Task: estimate the HSE06 result for reppiaite (H4Mn5O12V2).
Answer: sizes of the largest moments within atomic spheres (Mn) 4.24 μB

Q: What does HSE06 give for AmBa2O6W [C2/m, #12]?
A: The sizes of the largest moments within atomic spheres (Am) is 5.33 μB and the sizes of the largest moments within atomic spheres (W) is 0.40 μB.

Q: What does HSE06 give for BaO16Pd8 [Pc, #7]?
A: The sizes of the largest moments within atomic spheres (Pd) is 0.37 μB and the sizes of the largest moments within atomic spheres (O) is 0.12 μB.

Task: estimate the HSE06 result for AuCl6TlV [P1, #1].
Answer: sizes of the largest moments within atomic spheres (V) 0.97 μB

Q: What does HSE06 give for CsF6NaW [P-31c, #163]?
A: The sizes of the largest moments within atomic spheres (W) is 0.95 μB.

Task: estimate the HSE06 result for Br6Cs2InTi [C2/m, #12].
Answer: sizes of the largest moments within atomic spheres (Ti) 0.88 μB

Q: What does HSE06 give for BaCrO4Sr [P2_1/m, #11]?
A: The sizes of the largest moments within atomic spheres (Cr) is 1.50 μB.

Task: estimate the HSE06 result for AlCl2CrO2 [Pmm2, #25].
Answer: sizes of the largest moments within atomic spheres (Cr) 2.44 μB

Q: What does HSE06 give for Li5Fe5Si7O24 [P1]?
A: The sizes of the largest moments within atomic spheres (Fe) is 3.82 μB and the sizes of the largest moments within atomic spheres (O) is 0.14 μB.

Task: estimate the HSE06 result for CsSe2Yb [P6_3/mmc, #194].
Answer: sizes of the largest moments within atomic spheres (Yb) 0.96 μB

Q: What does HSE06 give for TcH3C2O2Cl2 [P-1, #2]?
A: The sizes of the largest moments within atomic spheres (Tc) is 1.04 μB.

Q: What does HSE06 give for Br5LaPr [P2_1/m, #11] (remark: 4f moments left out)?
A: The sizes of the largest moments within atomic spheres (Pr) is 0.19 μB and the sizes of the largest moments within atomic spheres (La) is 0.13 μB.

Q: What does HSE06 give for BiCaCrO5 [P2_1/c, #14]?
A: The sizes of the largest moments within atomic spheres (Cr) is 0.78 μB.

Task: estimate the HSE06 result for Sr2CrPuO6 [P-1].
Answer: sizes of the largest moments within atomic spheres (Pu) 2.85 μB and sizes of the largest moments within atomic spheres (Cr) 2.43 μB

Q: What does HSE06 give for K3S6TiY2 [C2/m, #12]?
A: The sizes of the largest moments within atomic spheres (Ti) is 0.84 μB.

Task: estimate the HSE06 result for KAg4F7 [Cm].
Answer: sizes of the largest moments within atomic spheres (Ag) 0.58 μB and sizes of the largest moments within atomic spheres (F) 0.10 μB

Q: What does HSE06 give for CaF8Mg2V [Cmmm, #65]?
A: The sizes of the largest moments within atomic spheres (V) is 2.28 μB.

Task: estimate the HSE06 result for MnO8PbS2 [P4_32_12, #96].
Answer: sizes of the largest moments within atomic spheres (Mn) 4.31 μB

Q: What does HSE06 give for O6PtRu2 [P-3m1, #164]?
A: The sizes of the largest moments within atomic spheres (Ru) is 0.69 μB.

Task: estimate the HSE06 result for CuMg31O32 [Pm-3m].
Answer: sizes of the largest moments within atomic spheres (Cu) 0.77 μB

Task: estimate the HSE06 result for CrF5Sr [P2_1/c, #14].
Answer: sizes of the largest moments within atomic spheres (Cr) 2.38 μB

Q: What does HSE06 give for LiVO(PO4)·2H2O [Cmce, #64]?
A: The sizes of the largest moments within atomic spheres (V) is 0.71 μB and the sizes of the largest moments within atomic spheres (O) is 0.11 μB.

Q: What does HSE06 give for C5H11CuN3O3 [P-1, #2]?
A: The sizes of the largest moments within atomic spheres (Cu) is 0.72 μB.

Task: estimate the HSE06 result for CoCu2Mn3O24P6 [P1, #1].
Answer: sizes of the largest moments within atomic spheres (Mn) 3.27 μB, sizes of the largest moments within atomic spheres (Co) 3.11 μB, sizes of the largest moments within atomic spheres (Cu) 0.81 μB and sizes of the largest moments within atomic spheres (O) 0.11 μB

Task: estimate the HSE06 result for MgCo2Cl6 [C2/m].
Answer: sizes of the largest moments within atomic spheres (Co) 2.60 μB

Q: What does HSE06 give for BrClCu [Cm, #8]?
A: The sizes of the largest moments within atomic spheres (Cu) is 0.60 μB, the sizes of the largest moments within atomic spheres (Br) is 0.17 μB and the sizes of the largest moments within atomic spheres (Cl) is 0.13 μB.

Q: What does HSE06 give for BaCuF8Pd2 [P-1, #2]?
A: The sizes of the largest moments within atomic spheres (Cu) is 0.82 μB.

Q: What does HSE06 give for CdF8Hg2Li [P-1, #2]?
A: The sizes of the largest moments within atomic spheres (Hg) is 0.16 μB and the sizes of the largest moments within atomic spheres (F) is 0.12 μB.

Q: What does HSE06 give for LiTl2MnCl5 [Cmc21]?
A: The sizes of the largest moments within atomic spheres (Mn) is 4.48 μB.

Task: estimate the HSE06 result for Ca5FGe3 [I4/mcm, #140].
Answer: sizes of the largest moments within atomic spheres (Ge) 0.12 μB

Q: What does HSE06 give for BaMo2O14P3 [Cc, #9]?
A: The sizes of the largest moments within atomic spheres (Mo) is 0.38 μB.

Q: What does HSE06 give for CrInMgO4 [P4_122, #91]?
A: The sizes of the largest moments within atomic spheres (Cr) is 2.49 μB.